Simulation summary

DFT (PBEsol) predicts that Ge3 Hf1 O8 (Cmmm, orthorhombic) has a volume of the conventional unit cell of 245.1 Å³ and a number of formula units Z of 2.

DFT (r2SCAN) gives YFe3Ir2 (P6/mmm) a volume of the conventional unit cell (6 atoms) of 98.40 Å³ and a volume per atom of 16.40 Å³.

vdW-DF2 predicts that Hf3 Se2 (I4/mmm, tetragonal) has a volume of the conventional unit cell (10 atoms) of 238.9 Å³.

DFT (r2SCAN) predicts that Pt2Ag (Pnma) has a volume of the conventional unit cell of 189.7 Å³, a number of formula units Z of 4 and a volume per atom of 15.81 Å³.

PET-MAD-S 1.6 (machine-learned potential) predicts that Li6Ba4TaNbN8 (C2) has a volume of the conventional unit cell of 609.2 Å³ and a number of formula units Z of 2.

DFT (PBEsol) gives Al3GaP3Sb (Amm2) a volume of the conventional unit cell of 357.1 Å³, a number of formula units Z of 2 and a volume per atom of 22.32 Å³.

r²SCAN+rVV10 gives Co(NH3)3(CN)3 (R-3, rhombohedral) a volume of the conventional unit cell (hexagonal axes) of 1057 Å³ and a number of atoms in the cell of 114.

DFT (PBE) predicts that Mg1 Ni9 Pr2 (R3m, rhombohedral) has a volume of the conventional unit cell (hexagonal axes) of 520.2 Å³ and a number of formula units Z of 3.

r²SCAN+rVV10 gives Ga2 Mg3 Se6 (R3, rhombohedral) a volume of the conventional unit cell (hexagonal axes, Z = 3) of 859.6 Å³ and a volume per atom of 26.05 Å³.

optB88-vdW predicts that Hf1 S1 Se1 (P3m1, trigonal) has a volume of the conventional unit cell (3 atoms) of 71.90 Å³ and a volume per atom of 23.97 Å³.

DFT (r2SCAN) gives Al1 Y3 Zn1 (Cmcm, orthorhombic) a volume of the conventional unit cell (20 atoms) of 507.8 Å³.

r²SCAN+rVV10 gives La2 Ni1 Pd7 Pt2 (C2/m, monoclinic) a volume of the conventional unit cell of 426.2 Å³ and a number of formula units Z of 2.